Simulation summary

ZnWNbTi (space group P4mm, No. 99) by r²SCAN -> stiffness matrix element C11 251 GPa, stiffness matrix element C12 158 GPa, stiffness matrix element C13 118 GPa, stiffness matrix element C33 225 GPa, stiffness matrix element C44 33.0 GPa, stiffness matrix element C66 55.3 GPa
Zn2MoO7Se (space group P2_1, No. 4) by r²SCAN -> stiffness matrix element C46 0.5 GPa
Ta2HfSi (space group Cmcm, No. 63) by r²SCAN -> stiffness matrix element C44 94.9 GPa, stiffness matrix element C55 117 GPa, stiffness matrix element C66 81.8 GPa
Cu4Ba3Sb4 (space group C2/m, No. 12) by r2SCAN+rVV10 -> stiffness matrix element C44 29.7 GPa, stiffness matrix element C55 30.4 GPa, stiffness matrix element C66 35.3 GPa, stiffness matrix element C15 0.2 GPa, stiffness matrix element C25 4.2 GPa, stiffness matrix element C35 1.5 GPa
Pb5Ge3O11 (space group P3) by r²SCAN -> stiffness matrix element C15 -2.0 GPa
TmSeO3F (space group P2_1/c, No. 14) by r²SCAN -> stiffness matrix element C11 234 GPa, stiffness matrix element C12 37.8 GPa, stiffness matrix element C13 33.4 GPa, stiffness matrix element C22 127 GPa, stiffness matrix element C23 37.0 GPa, stiffness matrix element C33 146 GPa
SnIn2Pt2IrY3 (space group Amm2, No. 38) by r²SCAN -> stiffness matrix element C44 45.1 GPa, stiffness matrix element C55 51.9 GPa, stiffness matrix element C66 54.2 GPa
AlTiZr2 (space group P4/mmm, No. 123) by r²SCAN -> stiffness matrix element C11 130 GPa, stiffness matrix element C12 55.7 GPa, stiffness matrix element C13 90.3 GPa, stiffness matrix element C33 138 GPa, stiffness matrix element C44 83.1 GPa, stiffness matrix element C66 56.5 GPa
Al6Cu6La (space group Immm, No. 71) by r²SCAN -> stiffness matrix element C44 63.4 GPa, stiffness matrix element C55 79.4 GPa, stiffness matrix element C66 75.3 GPa
Pd3CoFe2 (space group Cmmm, No. 65) by r²SCAN -> stiffness matrix element C44 73.9 GPa, stiffness matrix element C55 95.8 GPa, stiffness matrix element C66 128 GPa
ZnNa2GeO4 (space group Pc, No. 7) by r²SCAN -> stiffness matrix element C44 42.4 GPa, stiffness matrix element C55 42.2 GPa, stiffness matrix element C66 21.9 GPa, stiffness matrix element C15 -0.8 GPa, stiffness matrix element C25 -1.3 GPa, stiffness matrix element C35 1.4 GPa
GaNiZnO4 (space group C2/c, No. 15) by r2SCAN+U -> stiffness matrix element C11 264 GPa, stiffness matrix element C12 169 GPa, stiffness matrix element C13 150 GPa, stiffness matrix element C22 262 GPa, stiffness matrix element C23 153 GPa, stiffness matrix element C33 253 GPa
Co5YP2 (space group Immm, No. 71) by r²SCAN -> stiffness matrix element C11 252 GPa, stiffness matrix element C12 93.8 GPa, stiffness matrix element C13 114 GPa, stiffness matrix element C22 393 GPa, stiffness matrix element C23 90.1 GPa, stiffness matrix element C33 328 GPa
Sr2AgWO6 (space group C2/m) by r²SCAN -> stiffness matrix element C44 51.0 GPa, stiffness matrix element C55 25.2 GPa, stiffness matrix element C66 20.1 GPa, stiffness matrix element C15 -14.1 GPa, stiffness matrix element C25 -11.0 GPa, stiffness matrix element C35 -32.3 GPa
SrBaAs (space group P2_1/m, No. 11) by r2SCAN+rVV10 (remark: elastically unstable) -> stiffness matrix element C44 12.2 GPa, stiffness matrix element C55 2.3 GPa, stiffness matrix element C66 -2.0 GPa, stiffness matrix element C15 0.5 GPa, stiffness matrix element C25 -0.9 GPa, stiffness matrix element C35 -1.0 GPa
SnIn4Ca (space group Cmcm, No. 63) by r²SCAN -> stiffness matrix element C44 2.7 GPa, stiffness matrix element C55 11.1 GPa, stiffness matrix element C66 14.4 GPa